Calculated properties

* iodine pentachloride (ICl5) in Pm: r²SCAN+rVV10 distance to the convex hull 102 meV per atom, cohesive energy per atom 1.54 eV atom⁻¹, electronic density of states at the Fermi level N(EF) 0.29 per eV per atom, band value of the electronic specific heat coefficient 4.08 mJ/(mol K²), crystallographic density Dx 2.67 g/cc, formation energy E_f calculated with spin–orbit coupling (SOC) -0.206 eV atom⁻¹
* CaCuAs in P-6m2: DFT-r2SCAN distance to the convex hull 43 meV per atom, cohesive energy per atom 3.85 eV atom⁻¹, electronic density of states at the Fermi level N(EF) 0.26 per eV per atom, band value of the electronic specific heat coefficient 1.80 mJ/(mol K²), crystallographic density Dx 4.91 g/cc
* MgTi3Ni4 in R-3m: DFT-r2SCAN distance to the convex hull 45 meV per atom, cohesive energy per atom 4.62 eV atom⁻¹, electronic density of states at the Fermi level N(EF) 0.75 per eV per atom, band value of the electronic specific heat coefficient 14.08 mJ/(mol K²), crystallographic density Dx 6.20 g/cc
* Lu2Co(SO4)2(TeO3)2 in P-1: r²SCAN+U vibrational entropy at 50 K 42 J/(mol K), vibrational entropy at 100 K 130 J/(mol K), vibrational entropy at 200 K 294 J/(mol K), vibrational entropy at 298 K 428 J/(mol K), vibrational entropy at 600 K 722 J/(mol K), vibrational entropy at 1000 K 970 J/(mol K)